Simulation summary

Crystal	Space group	Case	Theory	Minimum optical phonon frequency ω_min at the Γ point (imaginary modes negative) [cm^-1]
L21 Co2FeAl	-	uniaxially strained by -1.2% along [001]	SevenNet-l3i5 (machine-learned potential)	188.0
Sc2HfCu	No. 123	-	BEEF-vdW	103.1